First-principles data

r2SCAN+rVV10 run on C15H20N2O3 (Cc) finished: DOS effective mass m_d* of the conduction band = 12 m_e, electron effective density of states (Nc) at 300 K = 1e+21 per cm³, E_CB2 − E_CB1 = 0.00 eV, effective mass of a hole (m*_h) = 26 m_e, m*_DOS,h = 13 m_e, 300 K effective density of valence-band states N_V = 1.2e+21 per cm³